## LiTlS (P4/nmm), temperature: 300
r²SCAN+rVV10 results
lattice thermal conductivity in its best direction at 300 K by the Boltzmann equation in r2SCAN: 1.40 W/(m K)
mean lattice thermal conductivity with one isotope of each element at 300 K by the Boltzmann equation in r2SCAN: 1.09 W/(m K)
share of the heat-carrying phonons' scattering that is by four-phonon collisions at 300 K by the Boltzmann equation in r2SCAN: 26.9 %
free path beyond which half of the heat is carried at 300 K by the Boltzmann equation in r2SCAN: 1.4 nm

## AuO₂Sc (P6₃/mmc)
r2SCAN results
lattice thermal conductivity in its best direction at 300 K by the Boltzmann equation in r2SCAN: 24.95 W/(m K)

## Be₂MgTe₃ (Cc)
r²SCAN+rVV10 results
lattice thermal conductivity in its best direction at 300 K by the Boltzmann equation in r2SCAN: 16.03 W/(m K)

## AsAuNa₂ (Cmcm), temperature: 300
r²SCAN+rVV10 results
lattice thermal conductivity in its best direction at 300 K by the Boltzmann equation in r2SCAN: 1.78 W/(m K)
mean lattice thermal conductivity with one isotope of each element at 300 K by the Boltzmann equation in r2SCAN: 1.43 W/(m K)
share of the heat-carrying phonons' scattering that is by four-phonon collisions at 300 K by the Boltzmann equation in r2SCAN: 13.9 %
free path beyond which half of the heat is carried at 300 K by the Boltzmann equation in r2SCAN: 12.8 nm
lattice thermal conductivity along a at 300 K by the Boltzmann equation in r2SCAN: 1.22 W/(m K)
lattice thermal conductivity along b at 300 K by the Boltzmann equation in r2SCAN: 1.29 W/(m K)

## AgGaTe₂ (I4̄2d), temperature: 300
r²SCAN+rVV10 results
lattice thermal conductivity in its best direction at 300 K by the Boltzmann equation in r2SCAN: 1.59 W/(m K)
mean lattice thermal conductivity with one isotope of each element at 300 K by the Boltzmann equation in r2SCAN: 1.58 W/(m K)
share of the heat-carrying phonons' scattering that is by four-phonon collisions at 300 K by the Boltzmann equation in r2SCAN: 26.6 %
free path beyond which half of the heat is carried at 300 K by the Boltzmann equation in r2SCAN: 40.2 nm
lattice thermal conductivity along a at 300 K by the Boltzmann equation in r2SCAN: 1.59 W/(m K)
lattice thermal conductivity along b at 300 K by the Boltzmann equation in r2SCAN: 1.59 W/(m K)
measured: thermal conductivity = 1 W/(m K) (chalcopyrite, 300 K)

## AuCuSiTe₄Zn (I4̄), temperature: 300
r²SCAN+rVV10 results
lattice thermal conductivity in its best direction at 300 K by the Boltzmann equation in r2SCAN: 1.21 W/(m K)
mean lattice thermal conductivity with one isotope of each element at 300 K by the Boltzmann equation in r2SCAN: 1.09 W/(m K)
share of the heat-carrying phonons' scattering that is by four-phonon collisions at 300 K by the Boltzmann equation in r2SCAN: 23.0 %
free path beyond which half of the heat is carried at 300 K by the Boltzmann equation in r2SCAN: 22.4 nm
lattice thermal conductivity along a at 300 K by the Boltzmann equation in r2SCAN: 1.21 W/(m K)
lattice thermal conductivity along b at 300 K by the Boltzmann equation in r2SCAN: 1.21 W/(m K)

## Rb2SnTe5 (I4/mcm)
r²SCAN+rVV10 results
lattice thermal conductivity in its best direction at 300 K by the Boltzmann equation in r2SCAN: 0.96 W/(m K)

## CsSiTe₄TlZn (C2/c), temperature: 300
r2SCAN results
lattice thermal conductivity in its best direction at 300 K by the Boltzmann equation in r2SCAN: 0.29 W/(m K)
mean lattice thermal conductivity with one isotope of each element at 300 K by the Boltzmann equation in r2SCAN: 0.24 W/(m K)
share of the heat-carrying phonons' scattering that is by four-phonon collisions at 300 K by the Boltzmann equation in r2SCAN: 17.5 %
free path beyond which half of the heat is carried at 300 K by the Boltzmann equation in r2SCAN: 7.3 nm
lattice thermal conductivity along a at 300 K by the Boltzmann equation in r2SCAN: 0.29 W/(m K)
lattice thermal conductivity along b at 300 K by the Boltzmann equation in r2SCAN: 0.24 W/(m K)

## Cu₂In₂S₅Zn (Cm)
r2SCAN results
lattice thermal conductivity in its best direction at 300 K by the Boltzmann equation in r2SCAN: 8.69 W/(m K)
rise in the lattice thermal conductivity in r2SCAN at 300 K with one isotope of each element: 0.55 %

## hexagonal La2O2S (P-3m1), temperature: 300
r2SCAN results
lattice thermal conductivity in its best direction at 300 K by the Boltzmann equation in r2SCAN: 11.66 W/(m K)
mean lattice thermal conductivity with one isotope of each element at 300 K by the Boltzmann equation in r2SCAN: 10.66 W/(m K)
share of the heat-carrying phonons' scattering that is by four-phonon collisions at 300 K by the Boltzmann equation in r2SCAN: 4.0 %
free path beyond which half of the heat is carried at 300 K by the Boltzmann equation in r2SCAN: 74.2 nm
lattice thermal conductivity along a at 300 K by the Boltzmann equation in r2SCAN: 11.66 W/(m K)
lattice thermal conductivity along b at 300 K by the Boltzmann equation in r2SCAN: 11.66 W/(m K)
measured: thermal conductivity = 0.05 W/(cm K) (hexagonal, single crystal)

## CsLaO₄Si (P2₁2₁2₁), temperature: 300
r2SCAN results
lattice thermal conductivity in its best direction at 300 K by the Boltzmann equation in r2SCAN: 0.79 W/(m K)
mean lattice thermal conductivity with one isotope of each element at 300 K by the Boltzmann equation in r2SCAN: 0.77 W/(m K)
share of the heat-carrying phonons' scattering that is by four-phonon collisions at 300 K by the Boltzmann equation in r2SCAN: 14.0 %
free path beyond which half of the heat is carried at 300 K by the Boltzmann equation in r2SCAN: 2.9 nm
lattice thermal conductivity along a at 300 K by the Boltzmann equation in r2SCAN: 0.79 W/(m K)
lattice thermal conductivity along b at 300 K by the Boltzmann equation in r2SCAN: 0.74 W/(m K)

## Al₂Ga₂GeO₈ (C2/m)
r2SCAN results
lattice thermal conductivity in its best direction at 300 K by the Boltzmann equation in r2SCAN: 35.31 W/(m K)